When BeWN2 in P63mc is calculated with r²SCAN, the total spin moment is 0.00 μB per formula unit. When U4Tc7Si6 in Im-3m is calculated with r²SCAN, the total spin moment is 2.71 μB per formula unit. When ZrMn4Si2 in P42/mnm is calculated with PBE, the total spin moment is 0.00 μB per formula unit. When Ta2VRh in Fm-3m is calculated with revTPSS, the total spin moment is 0.00 μB per formula unit. When K2PbPuSe4 in P2/m is calculated with r2SCAN+rVV10, the total spin moment is 0.00 μB per formula unit. When NdS (neodymium monosulfide) in Fm-3m is calculated with PBE (remark: other calculations of this phase find no net moment), the total spin moment is 3.66 μB per formula unit. When KSbS2 in P21/c is calculated with r2SCAN+rVV10, the total spin moment is 0.00 μB per formula unit. We ran LDA on PtPd3Ni4 in I4/mmm and found that its total spin moment is 4.13 μB per formula unit. When Zn3TeSe2O4 in P21 is calculated with r2SCAN+rVV10, the total spin moment is 0.00 μB per formula unit. We ran r²SCAN on Mg7Si8O22(O2) in C2/m and found that its total spin moment is 0.00 μB per formula unit. We ran r2SCAN+U on LiMn3O6 in P2/m and found that its total spin moment is 7.0 μB per formula unit. We ran HSE06 on Cu2InBS4 in I-4 and found that its total spin moment is 0.00 μB per formula unit. We ran r2SCAN+U+rVV10 on CsV2I8 in P-1 and found that its total spin moment is 3.00 μB per formula unit. We ran PBE+U on spinel zinc ferrite (remark: in its own antiferromagnetic order) and found that its total spin moment is 0.00 μB per formula unit. When Fe3Ir5CoNi in Pm is calculated with PBEsol (remark: another spin order may be lower), the total spin moment is 6.77 μB per formula unit. We ran vdW-DF-cx on PbGe3S4 in Pm and found that its total spin moment is 0.00 μB per formula unit. When Ti3NbO8 in Cmmm is calculated with WC (remark: another spin order may be lower), the total spin moment is 0.92 μB per formula unit. When HfWRu in F-43m is calculated with r²SCAN, the total spin moment is 0.00 μB per formula unit. We ran r²SCAN on Tm2In in Cmmm (remark: 4f moments left out) and found that its total spin moment is 0.00 μB per formula unit. We ran PBEsol on C4H12Cl2CoN20 in P4nc (remark: other calculations of this phase find no net moment) and found that its total spin moment is 1.00 μB per formula unit. When skutterudite LaRu4P12 is calculated with PBE, the total spin moment is 0.00 μB per formula unit. When TiSiCSn in Pmm2 is calculated with PBEsol (remark: another spin order may be lower), the total spin moment is 1.02 μB per formula unit. When NaLiReI6 in P312 is calculated with r²SCAN (remark: not the ground state), the total spin moment is 3.00 μB per formula unit. When K3NiO2 in P42/mnm is calculated with HSE06, the total spin moment is 1.00 μB per formula unit.